Simulation summary

Q: What does GFN1-xTB (tight binding) give for monoclinic In3AlN4 (space group Pm)?
A: The cell volume V is 128.4 Å³, the number of formula units Z is 1 and the volume per atom is 16.04 Å³.

Q: What does r²SCAN give for tetragonal BaCaLa2Au (space group P4/mmm)?
A: The cell volume V (5 atoms) is 211.4 Å³.